| Crystal | Space group | Functional | Plasma frequency [eV] | √⟨v_F²⟩ [×10⁵ m/s] | Resistivity–mean free path product (ρλ) [×10⁻¹⁶ Ω m²] | Smallest principal plasma frequency [eV] | Drude plasma energy (maximum over directions) [eV] | Resistivity–mean free path product along the best axis [×10⁻¹⁶ Ω m²] |
|---|---|---|---|---|---|---|---|---|
| Mn2 Ni3 Pt3 | Pmmm | r2SCAN | 5.13 | 4.99 | 10.8 | 5.02 | 5.26 | 10.1 |
| BaNi2P2 | I4/mmm | r2SCAN | 4.96 | 5.16 | 10.7 | 3.07 | 5.67 | 8.17 |